First-principles data

cuprite Cu₂O(110) with a cubic BAs(110) overlayer by r²SCAN+rVV10 -> smallest cross-interface atomic separation 2.04 Å